First-principles data

1. TaAs (I4₁md), substitutional Pb impurity at the As site, 1 in 18: HSE06 substitution energy E_sub 3.60 eV
2. CuHf2Bi3 (P-4m2), As substituting for Bi (8-fold site), 1 in 12: r²SCAN substitution energy E_sub -0.91 eV
3. β-K2SO4-type Ba₂SiO₄, substitutional Sb impurity at the Si site, 1 in 4: MS-PBEl (remark: doubtful: it includes the strain energy of another functional's geometry) substitution energy E_sub 6.45 eV
4. SrTa₄O₁₁ (P6₃22), substitutional Ge impurity at the O site (site 3 of 3), 1 in 22: r²SCAN+D3(BJ)-ATM substitution energy E_sub 8.21 eV
5. Ba₂Zn₄Ga₃Ge (C222), substitutional Hg impurity at the Ga site (5-fold site), 1 in 9: HSE06 (remark: doubtful) substitution energy E_sub 0.05 eV
6. GeSi₁₂C₃ (Cm), substitutional N impurity at the C site (site 1 of 3), 1 in 6: PBEsol substitution energy E_sub -1.26 eV
7. EuI2 (P21/c), Cl substituting for I (4-fold site), 1 in 16: PET-OMat-S (machine-learned potential) substitution energy E_sub -1.05 eV
8. SrZnSb2 (P4/nmm), K substituting for Sr, 1 in 8: HSE06 substitution energy E_sub 1.57 eV